Compound & Space group & Method & Remark & Net moment [μB/formula unit] \\
\hline
yttrium magnesium copper germanide (Y$_{2}$MgCu$_{4}$Ge$_{4}$) & Immm & r2SCAN & - & 0.00 \\
silver copper indium telluride (AgCu$_{7}$In$_{8}$Te$_{16}$) & I-4 & HSEsol & - & 0.00 \\
K4SnSe4 & Pnma & r2SCAN & - & 0.00 \\
In$_{5}$SnSb$_{3}$Te & P1 & r²SCAN+rVV10 & - & 0.00 \\
NiGeS$_{3}$ & P-31m & vdW-DF & another spin order may be lower & 0.92 \\
Cs2LiMnCl6 & Fm-3m & LDA & another spin order may be lower & 4.0 \\
Mg$_{5}$Rh$_{4}$Hg$_{2}$ intermetallic & P4/mmm & r2SCAN & - & 0.00 \\
Ge3N4 & P-43m & r2SCAN & - & 0.00 \\
Rb$_{3}$K$_{3}$Se$_{2}$S$_{4}$ & P-62m & r²SCAN+rVV10 & - & 0.00 \\
Fe$_{3}$IrPd$_{2}$ intermetallic & Cmmm & r2SCAN & - & 0.00 \\
Ti$_{5}$Co$_{4}$Al intermetallic & P4/mmm & mBEEF & doubtful & 4.13 \\
copper(I) ferrite & P-1 & r²SCAN+U & - & 0.00 \\
ScCr2B6 & P6/mmm & r²SCAN+rVV10 & - & 3.66 \\
Sr4IrPt3 & Pmma & r²SCAN+rVV10 & - & 0.00 \\
Li$_{2}$GeBr$_{4}$ & Fmm2 & r2SCAN & - & 0.00 \\
Hg2SeS & I-42d & r2SCAN & - & 0.00 \\